Calculated properties

* LaTaNbRu2 (I-4m2, #119): r²SCAN ε_2 at 3 eV excluding the intraband (Drude) term 21, ε_2 at 5 eV excluding the intraband (Drude) term 14
* CdZnSSe (P3m1, #156), -2.4% (0001) biaxial strain: HSE (remark: without LO-TO splitting) maximum zone-center phonon frequency (no LO-TO splitting) 338 cm^-1
* Y6Sb3As2Se (C2/m, #12): r2SCAN+rVV10 hyperbolic window width 0.00 eV, average imaginary part of the interband relative permittivity (800–2500 nm) 2.9
* K2Co(SeO3)2 (C2/m, #12): r2SCAN+U stiffness coefficient c44 15.7 GPa, stiffness coefficient c55 15.8 GPa, stiffness coefficient c66 43.8 GPa, stiffness coefficient c15 -1.4 GPa, stiffness coefficient c25 0.2 GPa, stiffness coefficient c35 -0.1 GPa
* HfWVN3 (Imm2, #44): PET-OMat-S (machine-learned potential) (remark: without LO-TO splitting) maximum zone-center phonon frequency (no LO-TO splitting) 623 cm^-1
* DyFeTeO6 (P-31c, #163): r2SCAN+U (remark: 4f levels left out) energy above the ground-state hull 2 meV atom⁻¹, D_calc 6.56 g/cm3, net magnetic moment excluding 4f moments 0.00 μB per formula unit, DFT+SOC formation energy -2.198 eV per atom
* Na2CuAsS4 (I-4, #82): r²SCAN energy above the ground-state hull 28 meV atom⁻¹, atomization energy per atom 3.28 eV per atom, D_calc 2.93 g/cm3
* Ag3Pd3GaO8 (C2/m, #12): r²SCAN ΔE_f -0.6 eV per atom
* AuSnSb (R3), Zn substituting for Au (site 1 of 3), 1 in 12: HSE substitutional energy 0.2 eV
* Tl2WO4 (P-3m1, #164): r²SCAN average electron effective mass 1.10 m_0
* FeP3O11 (C2/c, #15): r2SCAN+U Néel temperature 27 K, mean-field critical temperature 37 K, Θ_CW -37 K, bandwidth of spin-wave excitations 3.8 meV, max. magnon speed 2.5 km s⁻¹, lowest spin-wave speed c_min 1.6 km s⁻¹
* Sr2RhTaO6 (I4/m, #87), vacant oxygen site (Va_O), 8h site at (0.22, 0.29, 0): DD-RSH-CAM (remark: further charges may be stable) (1+/2+) level relative to the valence band maximum 1.24 eV, (1+/2+) level's depth below the conduction band minimum 2.98 eV, (0/1+) level relative to the valence band maximum 2.38 eV, (0/1+) level's depth below the conduction band minimum 1.84 eV